DFT results

At the r2SCAN+rVV10 level, Sn2Ge2ClF7 in C2 shows a unit cell volume of 424.1 Å³, a number of atoms in the cell of 24 and a volume per atom of 17.67 Å³.

According to DFT (PBEsol), Mn$_{4}$FeRh$_{7}$Si$_{4}$ in P$\bar{4}$3m, No. 215 has a unit cell volume of 202.1 Å³, a number of formula units Z of 1 and a volume per atom of 12.63 Å³.

At the DFT (PBEsol) level, RuZn3 in Pmmm shows a volume of the conventional unit cell of 54.09 Å³ and a number of atoms in the cell of 4.

At the DFT (PBEsol) level, Pb2GeHgTe4 in Cmmm shows a cell volume V (Z = 2) of 482.2 Å³.

At the DFT (PBE) level, diamond (carbon) shows a unit cell volume of 45.56 Å³, a number of atoms in the cell of 8 and a volume per atom of 5.695 Å³.

At the DFT (r2SCAN) level, SbTl$_{3}$ in Pm$\bar{3}$m, No. 221 shows a cell volume V of 121.3 Å³, a number of atoms in the cell of 4 and a volume per atom of 30.33 Å³.

At the DFT (r2SCAN) level, AuInCl$_{4}$ in P2$_{1}$/c, No. 14 shows a cell volume V (Z = 2) of 336.0 Å³ and a volume per atom of 28.00 Å³.

According to DFT (r2SCAN), BaAg5Sn7 in Imm2 has a conventional cell volume of 632.1 Å³, a number of atoms in the cell of 26 and a volume per atom of 24.31 Å³.